First-principles data

Calculations on v(Cu) in Cu3PSSe3 in Cm (site at 0 0 0, multiplicity 2, Wyckoff letter a) with r2SCAN with HSE06 band edges yield a (0/−) thermodynamic transition level above the valence band edge of 0.04 eV and a (0/−) thermodynamic transition level below the conduction band edge of 1.09 eV.

Calculations on BiInS3 in P21/m with r2SCAN+rVV10 and r2SCAN yield a strongest IR peak position of 124 cm^-1, an intensity of the strongest IR band of 1033 km/mol, a summed IR intensity ΣI_IR of 3359 km/mol and a max. polar LO freq. of 307 cm^-1.

Calculations on Al0.375Ga0.625P/GaP on Al0.375Ga0.625P(001) with HSE06+SOC yield a conduction band offset Ec(GaP) − Ec(Al0.375Ga0.625P) of 0.187 eV, a valence band offset Ev(Al0.375Ga0.625P) − Ev(GaP) of -0.233 eV, a computed bandgap of Al0.375Ga0.625P of 2.235 eV and a computed bandgap of GaP of 2.190 eV.

Calculations on trisilver arsenate (Ag3AsO4) in P-43n ((001) plane strained biaxially by +2%) with r2SCAN (remark: without LO-TO splitting) yield an ω_max(Γ) of 769 cm^-1.

Calculations on v(As) in alpha-trimagnesium diarsenide (site at 0 0 0, multiplicity 8, Wyckoff letter a) with DD-RSH-CAM yield a (0/−) thermodynamic transition level above the valence band edge of 2.19 eV and a (0/−) thermodynamic transition level below the conduction band edge of 0.13 eV.

Calculations on a (001)-oriented surface of Mn-Fe-Pt compound MnFe2Pt8 in C2/m (11.8 Å slab) with vdW-DF2 (remark: doubtful: it includes the strain energy of another functional's geometry) yield an E_surf of 1.2 J/m2.

Calculations on Fm-3m LiF(100) on Fm-3m Li2S(110), fit 3 with r2SCAN+rVV10 yield a work of separation (WoS) of 0.333 J/m2, a shortest film–substrate distance of 2.25 Å and an interface dipole Δ of -1.28 eV.

Calculations on BiSb3Te6 in Pm with MACE-MPA-0+D3(BJ) (machine-learned potential) yield a B0 of 38 GPa. In the lab, Bi0.5Sb1.5Te3 (alloy, R-3m) shows a bulk modulus of 43.7 GPa (initial sample before powdering, 4 mass% excess Te, ultrasonic).